BiTiTeO6 (P-31c); r²SCAN; principal EFG component V_zz at the Bi site: -5.23 ×10²¹ V/m²; asymmetry parameter of the electric field gradient at Bi: 0.00; modulus of the bismuth nuclear quadrupole coupling e²Qq/h: 53.3 MHz; highest pure quadrupole resonance frequency of bismuth: 8.89 MHz; principal EFG component V_zz at the Ti site: 1.15 ×10²¹ V/m²; asymmetry parameter of the electric field gradient at Ti: 0.00
rutile germanium dioxide (P4_2/mnm), N-N pair (N_O–N_O); HSE; (-1/-2) double acceptor level above the valence band: 2.53 eV; (-1/-2) double acceptor level below the conduction band: 1.21 eV